Computed values

compound; space group; functional; result
GaAu6Mg2; P4_2/mnm; r2SCAN; "shear modulus 21 GPa; Young's modulus 60 GPa"
PtLu; Pnma; r2SCAN; "shear modulus 37.6 GPa; Young's modulus 102 GPa; Poisson ratio 0.36; density 14.8 g/cm³; hydrostatic bulk modulus 117 GPa; universal anisotropy index 0.87"
TlRbBr2; P4/mmm; r2SCAN+rVV10; "shear modulus 12.5 GPa; Young's modulus 31.9 GPa; Poisson ratio 0.28; density 5.82 g/cm³; hydrostatic bulk modulus 23.7 GPa; universal anisotropy index 0.16"
GaNiV; P6_3/mmc; r2SCAN; "shear modulus 75.2 GPa; Young's modulus 194 GPa; Poisson ratio 0.29; density 7.75 g/cm³; hydrostatic bulk modulus 155 GPa; universal anisotropy index 0.31"
Ga3CuIr4Y2; P-4m2; r2SCAN; "shear modulus 31.7 GPa; Young's modulus 89.2 GPa; Poisson ratio 0.41; density 11.5 g/cm³; hydrostatic bulk modulus 156 GPa; universal anisotropy index 0.82"
CoMn3; P-1; r2SCAN; "shear modulus 63.3 GPa; Young's modulus 158 GPa; Poisson ratio 0.25; density 7.17 g/cm³; hydrostatic bulk modulus 105 GPa; universal anisotropy index 3.7"
MgNa6Cl8 Suzuki phase; -; r2SCAN; "shear modulus 15 GPa; Young's modulus 37 GPa"
Ga5IrSc; P4/mmm; r2SCAN; "shear modulus 45.3 GPa; Young's modulus 119 GPa; Poisson ratio 0.32; density 8.18 g/cm³; hydrostatic bulk modulus 107 GPa; universal anisotropy index 0.66"
AgLa2F8; C2/m; r2SCAN; "shear modulus 19.9 GPa; Young's modulus 50.4 GPa; Poisson ratio 0.27; density 4.90 g/cm³; hydrostatic bulk modulus 27.7 GPa; universal anisotropy index 5.8"
Ag3O4 (silver(II,III) oxide); P2_1/c; r2SCAN; "shear modulus 29.6 GPa; Young's modulus 79.2 GPa; Poisson ratio 0.34; density 7.04 g/cm³; hydrostatic bulk modulus 71.8 GPa; universal anisotropy index 1.6"
La3BeAlS7; P63; r2SCAN; "shear modulus 32.8 GPa; Young's modulus 82.9 GPa; Poisson ratio 0.26; density 4.17 g/cm³; hydrostatic bulk modulus 57.8 GPa; universal anisotropy index 0.11"
La8Ge5Bi; I-4; r2SCAN; "shear modulus 28.7 GPa; Young's modulus 72.7 GPa; Poisson ratio 0.26; density 6.56 g/cm³; hydrostatic bulk modulus 51.5 GPa; universal anisotropy index 0.17"
AlSiO3; P-31m; r2SCAN; "shear modulus 96.9 GPa; Young's modulus 244 GPa; Poisson ratio 0.26; density 3.19 g/cm³; hydrostatic bulk modulus 164 GPa; universal anisotropy index 1.1"
TiVO4; Pc; r2SCAN+U; "shear modulus 99 GPa; Young's modulus 257 GPa"
Ir2Y2Si; C2/c; r2SCAN; "shear modulus 40.2 GPa; Young's modulus 109 GPa; Poisson ratio 0.36; density 9.94 g/cm³; hydrostatic bulk modulus 130 GPa; universal anisotropy index 0.68"
Mn2HfO7; Pa-3; r2SCAN; "shear modulus 29 GPa; Young's modulus 77 GPa"
Ti3Fe2Cu; P4/mmm; r2SCAN; "shear modulus 60.5 GPa; Young's modulus 156 GPa; Poisson ratio 0.29; density 6.45 g/cm³; hydrostatic bulk modulus 126 GPa; universal anisotropy index 0.03"
Ga3CuBa2Ge4; P-4m2; r2SCAN; "shear modulus 24.6 GPa; Young's modulus 64.9 GPa; Poisson ratio 0.32; density 6.32 g/cm³; hydrostatic bulk modulus 59.8 GPa; universal anisotropy index 5.2"
Pt2IrNi2; P6_3/mmc; r2SCAN; "shear modulus 104 GPa; Young's modulus 273 GPa"
SnRhCuS4; Imma; r2SCAN; "shear modulus 48 GPa; Young's modulus 124 GPa"
Sc4GeTe4; C2/m; r2SCAN; "shear modulus 34 GPa; Young's modulus 83 GPa"
NpK2O4; I4/mmm; r2SCAN+U; "shear modulus 30 GPa; Young's modulus 79 GPa"
La2YMg3Ir2Pt; Amm2; r2SCAN; "shear modulus 33.1 GPa; Young's modulus 88.1 GPa; Poisson ratio 0.33; density 8.54 g/cm³; hydrostatic bulk modulus 85.5 GPa; universal anisotropy index 0.29"
Pd2Rh2Sr5Ge4H5F; I-4m2; PBEsol; "shear modulus 36 GPa; Young's modulus 89 GPa"